Computed values

Task: estimate the r2SCAN meta-GGA result for tetragonal Sr2CuFeO3S (space group P4/nmm) (at T = 300 K).
Answer: cubic anharmonicity of the forces at classical thermal amplitudes as a percentage of the harmonic term 17, four-phonon share of heat-carrying phonon scattering in per cent 17 and coherence contribution to lattice thermal conductivity in percent 13

Task: estimate the r2SCAN+rVV10 result for cubic ZnRh2Te4 (space group Fd-3m) (at T = 300 K).
Answer: cubic anharmonicity of the forces at classical thermal amplitudes as a percentage of the harmonic term 17, four-phonon share of heat-carrying phonon scattering in per cent 5 and coherence contribution to lattice thermal conductivity in percent 2

Q: What does r2SCAN+rVV10 give for tetragonal AgInGeSe4 (space group I-4) (at T = 300 K)?
A: The cubic anharmonicity of the forces at classical thermal amplitudes as a percentage of the harmonic term is 20, the four-phonon share of heat-carrying phonon scattering in per cent is 20 and the coherence contribution to lattice thermal conductivity in percent is 4.

Q: What does r2SCAN meta-GGA give for Rh2O3(II)-type Al2O3 (at T = 600 K)?
A: The cubic anharmonicity of the forces at classical thermal amplitudes as a percentage of the harmonic term is 15, the four-phonon share of heat-carrying phonon scattering in per cent is 7 and the coherence contribution to lattice thermal conductivity in percent is 15.

Task: estimate the r2SCAN meta-GGA result for monoclinic NaCaSiO3(OH) (space group P21) (at T = 300 K).
Answer: cubic anharmonicity of the forces at classical thermal amplitudes as a percentage of the harmonic term 16, four-phonon share of heat-carrying phonon scattering in per cent 24 and coherence contribution to lattice thermal conductivity in percent 20

Q: What does r2SCAN+U give for triclinic CaCrP2O7 (space group P-1) (at T = 300 K)?
A: The cubic anharmonicity of the forces at classical thermal amplitudes as a percentage of the harmonic term is 14, the four-phonon share of heat-carrying phonon scattering in per cent is 23 and the coherence contribution to lattice thermal conductivity in percent is 23.

Q: What does r2SCAN meta-GGA give for hexagonal YScO3 (space group P63cm) (at T = 300 K)?
A: The cubic anharmonicity of the forces at classical thermal amplitudes as a percentage of the harmonic term is 15, the four-phonon share of heat-carrying phonon scattering in per cent is 4 and the coherence contribution to lattice thermal conductivity in percent is 6.

Task: estimate the r2SCAN+rVV10 result for 1T-ZrSe2 (space group P-3m1) (at 600 K).
Answer: cubic anharmonicity of the forces at classical thermal amplitudes as a percentage of the harmonic term 26, four-phonon share of heat-carrying phonon scattering in per cent 12 and coherence contribution to lattice thermal conductivity in percent 3

Task: estimate the r2SCAN meta-GGA result for rhombohedral PbZnF6 (space group R-3) (at T = 300 K).
Answer: cubic anharmonicity of the forces at classical thermal amplitudes as a percentage of the harmonic term 21, four-phonon share of heat-carrying phonon scattering in per cent 12 and coherence contribution to lattice thermal conductivity in percent 8

Q: What does r2SCAN+U give for double perovskite NiMnSc2O6 (at T = 300 K)?
A: The cubic anharmonicity of the forces at classical thermal amplitudes as a percentage of the harmonic term is 14, the four-phonon share of heat-carrying phonon scattering in per cent is 14 and the coherence contribution to lattice thermal conductivity in percent is 15.

Q: What does r2SCAN meta-GGA give for BaCu3O4 (space group Cmmm) (at 300 K)?
A: The cubic anharmonicity of the forces at classical thermal amplitudes as a percentage of the harmonic term is 20, the four-phonon share of heat-carrying phonon scattering in per cent is 8 and the coherence contribution to lattice thermal conductivity in percent is 7.

Q: What does r2SCAN meta-GGA give for tetragonal SrMgAsF (space group P4/nmm) (at T = 600 K)?
A: The cubic anharmonicity of the forces at classical thermal amplitudes as a percentage of the harmonic term is 27, the four-phonon share of heat-carrying phonon scattering in per cent is 15 and the coherence contribution to lattice thermal conductivity in percent is 7.

Task: estimate the r2SCAN+U result for α-NiMoO4 (at T = 600 K).
Answer: cubic anharmonicity of the forces at classical thermal amplitudes as a percentage of the harmonic term 20, four-phonon share of heat-carrying phonon scattering in per cent 14 and coherence contribution to lattice thermal conductivity in percent 24

Task: estimate the r2SCAN meta-GGA result for orthorhombic YBO3 (space group Cmcm) (at T = 600 K).
Answer: cubic anharmonicity of the forces at classical thermal amplitudes as a percentage of the harmonic term 16, four-phonon share of heat-carrying phonon scattering in per cent 7 and coherence contribution to lattice thermal conductivity in percent 15

Task: estimate the r2SCAN meta-GGA result for orthorhombic NaBaP3O9 (space group P212121) (at T = 600 K).
Answer: cubic anharmonicity of the forces at classical thermal amplitudes as a percentage of the harmonic term 19

Q: What does r2SCAN+rVV10 give for A7 P (at T = 600 K)?
A: The cubic anharmonicity of the forces at classical thermal amplitudes as a percentage of the harmonic term is 22, the four-phonon share of heat-carrying phonon scattering in per cent is 13 and the coherence contribution to lattice thermal conductivity in percent is 1.

Task: estimate the r2SCAN+U result for triclinic Co(SO4)F (space group P-1) (at T = 600 K).
Answer: cubic anharmonicity of the forces at classical thermal amplitudes as a percentage of the harmonic term 20, four-phonon share of heat-carrying phonon scattering in per cent 38 and coherence contribution to lattice thermal conductivity in percent 33

Q: What does r2SCAN+rVV10 give for In4Se3S2 (space group C2/m) (at 300 K)?
A: The cubic anharmonicity of the forces at classical thermal amplitudes as a percentage of the harmonic term is 24, the four-phonon share of heat-carrying phonon scattering in per cent is 10 and the coherence contribution to lattice thermal conductivity in percent is 10.

Q: What does r2SCAN meta-GGA give for tetragonal Ag2CuInS4 (space group I-4) (at T = 300 K)?
A: The cubic anharmonicity of the forces at classical thermal amplitudes as a percentage of the harmonic term is 27, the four-phonon share of heat-carrying phonon scattering in per cent is 25 and the coherence contribution to lattice thermal conductivity in percent is 3.

Q: What does r2SCAN meta-GGA give for tetragonal La2Zn2SbAsO2 (space group P4mm) (at T = 300 K)?
A: The cubic anharmonicity of the forces at classical thermal amplitudes as a percentage of the harmonic term is 18, the four-phonon share of heat-carrying phonon scattering in per cent is 8 and the coherence contribution to lattice thermal conductivity in percent is 3.

Task: estimate the r2SCAN meta-GGA result for MoB (space group I41/amd) (at 600 K).
Answer: cubic anharmonicity of the forces at classical thermal amplitudes as a percentage of the harmonic term 16, four-phonon share of heat-carrying phonon scattering in per cent 5 and coherence contribution to lattice thermal conductivity in percent 2

Q: What does r2SCAN+rVV10 give for Bi2S3 (space group R-3m) (at 300 K)?
A: The cubic anharmonicity of the forces at classical thermal amplitudes as a percentage of the harmonic term is 19, the four-phonon share of heat-carrying phonon scattering in per cent is 8 and the coherence contribution to lattice thermal conductivity in percent is 9.

Q: What does r2SCAN+U give for tetragonal Sr2NiMoO6 (at T = 600 K)?
A: The cubic anharmonicity of the forces at classical thermal amplitudes as a percentage of the harmonic term is 21, the four-phonon share of heat-carrying phonon scattering in per cent is 28 and the coherence contribution to lattice thermal conductivity in percent is 38.

Task: estimate the r2SCAN meta-GGA result for tetragonal Ba5Y8Zn4O21 (space group I4/m) (at T = 600 K).
Answer: cubic anharmonicity of the forces at classical thermal amplitudes as a percentage of the harmonic term 20, four-phonon share of heat-carrying phonon scattering in per cent 12 and coherence contribution to lattice thermal conductivity in percent 42